Computed values

DFT-r2SCAN run on Au3 Ga1 La2 [Pmm2] finished: average volume of lanthanum atoms by Bader partitioning = 21.8 Å^3, average volume of gold atoms by Bader partitioning = 26.5 Å^3, average volume of gallium atoms by Bader partitioning = 20.3 Å^3
DFT-r2SCAN run on Cu3V4S8 [Cm] finished: average volume of copper atoms by Bader partitioning = 13.3 Å^3, average volume of vanadium atoms by Bader partitioning = 9.5 Å^3, average volume of sulfur atoms by Bader partitioning = 22.0 Å^3
DFT-r2SCAN run on Sm2O2S [P-3m1] finished: average volume of samarium atoms by Bader partitioning = 16.1 Å^3, average volume of oxygen atoms by Bader partitioning = 14.5 Å^3, average volume of sulfur atoms by Bader partitioning = 27.5 Å^3
DFT-r2SCAN run on Cr1 Mn2 [P63/mmc] finished: average volume of chromium atoms by Bader partitioning = 14.3 Å^3, average volume of manganese atoms by Bader partitioning = 14.5 Å^3
DFT-r2SCAN run on As2 Ba1 Cu1 [Cmcm] finished: average volume of barium atoms by Bader partitioning = 25.5 Å^3, average volume of copper atoms by Bader partitioning = 14.6 Å^3, average volume of arsenic atoms by Bader partitioning = 25.6 Å^3
r²SCAN+rVV10 run on Cl12 Ir1 Rb4 Sb1 [P4/mmm] finished: average volume of rubidium atoms by Bader partitioning = 26.6 Å^3, average volume of iridium atoms by Bader partitioning = 14.5 Å^3, average volume of antimony atoms by Bader partitioning = 12.9 Å^3, average volume of chlorine atoms by Bader partitioning = 29.2 Å^3
DFT-r2SCAN run on Ag1 B2 Cu1 F8 [P-3m1] finished: average volume of silver atoms by Bader partitioning = 18.4 Å^3, average volume of copper atoms by Bader partitioning = 14.0 Å^3, average volume of boron atoms by Bader partitioning = 1.0 Å^3, average volume of fluorine atoms by Bader partitioning = 14.3 Å^3
DFT-r2SCAN run on Mn1 P1 Sc1 [Pnma] finished: average volume of scandium atoms by Bader partitioning = 10.8 Å^3, average volume of manganese atoms by Bader partitioning = 13.5 Å^3, average volume of phosphorus atoms by Bader partitioning = 21.7 Å^3